Computed values

Calculations on ZrSnSe4 (Imm2) (at 300 K) with r2SCAN+rVV10 yield a third- to second-order force ratio F3/F2 in percent at classical thermal displacements of 19, a percentage contribution of four-phonon processes to the scattering of heat-carrying phonons of 10 and a percentage of lattice thermal conductivity from wave-like tunnelling of 3.
With DFT (r2SCAN), we obtain for tetragonal Ti2ZnLa2O8 (#115) (at a temperature of 600 K) a third- to second-order force ratio F3/F2 in percent at classical thermal displacements of 21, a percentage contribution of four-phonon processes to the scattering of heat-carrying phonons of 12 and a percentage of lattice thermal conductivity from wave-like tunnelling of 21.
With r2SCAN+rVV10, we obtain for ZnGaSnSb3 (Imm2) (at 600 K) a third- to second-order force ratio F3/F2 in percent at classical thermal displacements of 26, a percentage contribution of four-phonon processes to the scattering of heat-carrying phonons of 26 and a percentage of lattice thermal conductivity from wave-like tunnelling of 2.
With DFT (r2SCAN), we obtain for beta-PrZnPO (R-3m) (at 300 K) a third- to second-order force ratio F3/F2 in percent at classical thermal displacements of 18, a percentage contribution of four-phonon processes to the scattering of heat-carrying phonons of 7 and a percentage of lattice thermal conductivity from wave-like tunnelling of 1.
Calculations on monoclinic BiAlB2O6 (#5) (at a temperature of 300 K) with DFT (r2SCAN) yield a third- to second-order force ratio F3/F2 in percent at classical thermal displacements of 14.
Calculations on CaMn2Sb2 (P-3m1) (at 300 K) with r2SCAN+rVV10 yield a third- to second-order force ratio F3/F2 in percent at classical thermal displacements of 22, a percentage contribution of four-phonon processes to the scattering of heat-carrying phonons of 10 and a percentage of lattice thermal conductivity from wave-like tunnelling of 1.
With r2SCAN+rVV10, we obtain for ε-InSe (P-6m2) (at 600 K) a third- to second-order force ratio F3/F2 in percent at classical thermal displacements of 26, a percentage contribution of four-phonon processes to the scattering of heat-carrying phonons of 26 and a percentage of lattice thermal conductivity from wave-like tunnelling of 2.
Calculations on cubic yttrium platinum antimonide (YPtSb) (#216) (at a temperature of 600 K) with DFT (r2SCAN) yield a third- to second-order force ratio F3/F2 in percent at classical thermal displacements of 22, a percentage contribution of four-phonon processes to the scattering of heat-carrying phonons of 12 and a percentage of lattice thermal conductivity from wave-like tunnelling of 3.